Q: What does WC give for In2S3 (R-3c)?
A: The calculated bandgap energy is 0.31 eV.
Measurements on In2S3 (β, I41/amd) find a band gap of 2.0 eV (direct).

Task: estimate the HSE06 hybrid DFT result for AsLiNiO4 (Pnma).
Answer: calculated bandgap energy 4.96 eV

Task: estimate the HSE06 hybrid DFT result for Cu2NiO4 (I41/a).
Answer: calculated bandgap energy 1.72 eV

Q: What does r2SCAN meta-GGA give for K2HfO2(O2) (C2/c)?
A: The calculated bandgap energy is 4.00 eV.

Q: What does BLYP give for beta-Cr2N (P-31m)?
A: The calculated bandgap energy is 0.00 eV.
Measurements on it find a band gap of 0 eV (metallic, no gap).

Task: estimate the r2SCAN+rVV10 result for Ni3Rb2S4(110) surface (Fmmm) (10.0 Å slab).
Answer: calculated bandgap energy 0.00 eV

Q: What does HSE06 hybrid DFT give for ordered ScSb0.8As0.2 (I4/mmm)?
A: The calculated bandgap energy is 0.00 eV.

Q: What does HSE06+D3(BJ) give for S5Se2TeZr4 (P3m1) (external pressure of 6 GPa)?
A: The calculated bandgap energy is 0.00 eV.

Q: What does r2SCAN+rVV10 give for Br2Sn (C2/m)?
A: The calculated bandgap energy is 2.04 eV.
In the lab, Br2Sn (Pnma) shows a band gap of 3.4 eV.

Q: What does HSE06 hybrid DFT give for pyrite-type MgTe2 (Pa-3)?
A: The calculated bandgap energy is 1.81 eV.

Q: What does HSE06 hybrid DFT give for Co2Ga3V (P4/mmm)?
A: The calculated bandgap energy is 0.00 eV.

Task: estimate the HSE06 hybrid DFT result for Ga2HgS2Se2 (P1).
Answer: calculated bandgap energy 2.20 eV

Task: estimate the HSE06 hybrid DFT result for S5SrY4 (C2/m).
Answer: calculated bandgap energy 0.00 eV

Q: What does r2SCAN meta-GGA give for Lu3N2O3Sc (Cm)?
A: The calculated bandgap energy is 2.36 eV.

Task: estimate the PBE0 result for KPS (P21/m).
Answer: calculated bandgap energy 1.86 eV

Q: What does r2SCAN meta-GGA give for FNaO6SrTa2 (Imma)?
A: The calculated bandgap energy is 4.21 eV.